Simulation summary

DFT (r2SCAN) gives Ti3Ru5 [P4/mmm] a conventional cell volume (8 atoms) of 114.5 Å³.

r²SCAN+SOC predicts that Mg2ScPd3 [P4/mmm] has a conventional cell volume (Z = 1) of 98.97 Å³.

rev-vdW-DF2 gives CH₂As₄ [P1] a unit-cell volume (Z = 1) of 133.6 Å³.

r²SCAN+rVV10 predicts that Sb₂TeSe₂ [R3m] has a unit cell volume (hexagonal axes, Z = 3) of 436.8 Å³ and a volume per atom of 29.12 Å³.

DFT-PBEsol predicts that PdIn [Pm-3m] has a volume of the unit cell (Z = 1) of 34.25 Å³ and a volume per atom of 17.13 Å³.

DFT (r2SCAN) predicts that ThPt₅ [F4̄3m] has a cell volume of 432.2 Å³ and a number of atoms in the cell of 24.

DFT-PBE gives CdS [P63mc] a cell volume of 207.1 Å³ and a number of formula units Z of 4.

DFT (r2SCAN) predicts that MgCu₄Ge [F4̄3m] has a conventional cell volume of 323.3 Å³ and a number of atoms in the cell of 24.

DFT-PBEsol gives CoPtNi₂N [P4/mmm] (remark: not the ground state) a cell volume of 52.72 Å³, a number of atoms in the cell of 5 and a volume per atom of 10.54 Å³.

DFT-PBEsol predicts that niobia [Pmmn] has a conventional cell volume of 193.6 Å³, a number of formula units Z of 2 and a volume per atom of 13.83 Å³.

DFT-PBEsol predicts that PdNi₆In₅ [Imm2] has a unit cell volume of 392.0 Å³, a number of atoms in the cell of 24 and a volume per atom of 16.33 Å³.

MACE-MPA-0 (machine-learned potential) predicts that RhPt₂Zn [R3̄m] has a unit cell volume (hexagonal axes, 12 atoms) of 177.3 Å³ and a volume per atom of 14.77 Å³.

r²SCAN+rVV10 predicts that AgBeGaTe₃ [Cm] has a unit cell volume (24 atoms) of 656.2 Å³.

DFT-PBEsol gives Sc₆Mg₂B₈F [P3m1] a unit-cell volume (17 atoms) of 215.6 Å³ and a volume per atom of 12.68 Å³.

DFT (r2SCAN) predicts that ScVIr6 [P4/mmm] has a volume of the unit cell (Z = 1) of 116.1 Å³.

PBEsol+U gives DyPd₂Pb [Fm3̄m] a unit cell volume (Z = 4) of 311.3 Å³.

r²SCAN+rVV10 gives Tb₆CoTe₂ [Pmc2₁] a volume of the conventional unit cell (Z = 2) of 472.0 Å³ and a volume per atom of 26.22 Å³.

DFT-PBEsol predicts that wurtzite BAs [P63mc] has a unit cell volume (Z = 2) of 54.45 Å³.

DFT-PBE predicts that AlInGa2Sb4 [P-4m2] has a unit cell volume of 253.4 Å³ and a number of formula units Z of 1.

PET-MAD-S 1.6 (machine-learned potential) gives Cd₅Cu [P4/mmm] a unit-cell volume of 116.3 Å³ and a number of atoms in the cell of 6.

PET-OMAD-S (machine-learned potential) gives HfAuGa [P6̄m2] a unit cell volume of 106.0 Å³ and a number of atoms in the cell of 6.

DFT (r2SCAN) predicts that Sr₂Ag(BO₃)₂ [C2/m] has a unit cell volume (22 atoms) of 277.2 Å³ and a volume per atom of 12.60 Å³.

PBE+D3(BJ) gives zinc telluride a unit cell volume (Z = 4) of 225.8 Å³.

DFT (r2SCAN) predicts that BaRuPtO₆ [P3̄1c] has a volume of the conventional unit cell of 272.2 Å³ and a number of atoms in the cell of 18.

DFT (r2SCAN) predicts that Hf₂TiSnZn₂N₂ [Amm2] has a conventional cell volume (16 atoms) of 239.3 Å³.

DFT (LDA) predicts that ScRuNiIn [F4̄3m] has a volume of the unit cell (Z = 4) of 240.9 Å³.

r²SCANh gives Cu₂SiSe₃ [Cc] a unit-cell volume (24 atoms) of 495.8 Å³.

DFT (r2SCAN) predicts that IrAg71Al8 [P4/m] has a conventional cell volume (80 atoms) of 1361 Å³.

DFT (r2SCAN) predicts that Cu₂FeGeS₄ [Pmn2₁] has a unit-cell volume of 295.5 Å³ and a number of atoms in the cell of 16.

r²SCANh gives HgCd2Se3 [Fdd2] a unit-cell volume of 2772 Å³ and a number of formula units Z of 16.

r²SCAN+U gives FeRu(BO₃)₂ [R3̄] a conventional cell volume (hexagonal axes) of 273.9 Å³, a number of atoms in the cell of 30 and a volume per atom of 9.130 Å³.

PET-MAD-S 1.6+D3(BJ) (machine-learned potential) gives YAl₄N₅ [R3̄m] a volume of the unit cell (hexagonal axes) of 281.0 Å³ and a number of formula units Z of 3.